HSE06 gives the Rh_Mg^{0} defect in MgRh2PdB (magnesium rhodium palladium boride) (space group P4/mmm) (30 atoms/cell) an electronic density of states near the Fermi level (within about 0.4 eV) of 0.483 states/eV per atom. PBEsol predicts that intermetallic SrYPt2Zn (space group F222) has an electronic density of states near the Fermi level (within about 0.4 eV) of 0.499 states/eV per atom and a largest normal-mode wavenumber at the simulation cell's Brillouin-zone center of 208.7 1/cm. LDA predicts that Ca2LaCu4Si4 (calcium lanthanum copper silicide) (space group Immm) has an electronic density of states near the Fermi level (within about 0.4 eV) of 0.449 states/eV per atom. r2SCAN gives intermetallic NiCu5 (space group C2/m) an electronic density of states near the Fermi level (within about 0.4 eV) of 0.429 states/eV per atom. HSEsol+SOC gives Sc6S5 (scandium sulfide) (space group C2/m) an electronic density of states near the Fermi level (within about 0.4 eV) of 0.384 states/eV per atom. rSCAN gives Mg2YGe2 (magnesium yttrium germanide) (space group I4/mmm) an electronic density of states near the Fermi level (within about 0.4 eV) of 0.387 states/eV per atom. PBEsol predicts that La3GeS2 (space group P-3m1) has an electronic density of states near the Fermi level (within about 0.4 eV) of 0.569 states/eV per atom. PBEsol gives IrCoNi2Al4 (space group Pmmm) an electronic density of states near the Fermi level (within about 0.4 eV) of 0.486 states/eV per atom, a spin polarization near the Fermi level of -2.22 %, a maximum atom-resolved spin moment of 0.434 μ_B and an energy relative to the Pmm2 ordering of 6.512 meV/atom. HSE06 predicts that Pb substituting for Cu in CuInGe2O6 (space group R3) (1 in 4) has an electronic density of states near the Fermi level (within about 0.4 eV) of 0.033 states/eV per atom. HISS gives intermetallic V6MnCo (space group Cmmm) ((010) biaxial strain, ε = +0.75%) an electronic density of states near the Fermi level (within about 0.4 eV) of 0.701 states/eV per atom. PBEsol predicts that the Al_Zn defect (site 3 of 3) in intermetallic Sr4PdZn3 (space group Pmm2) (on 1 of 12 sublattice sites) has an electronic density of states near the Fermi level (within about 0.4 eV) of 0.691 states/eV per atom. r2SCAN gives Sc2RhGa8 (space group Cmmm) an electronic density of states near the Fermi level (within about 0.4 eV) of 0.303 states/eV per atom.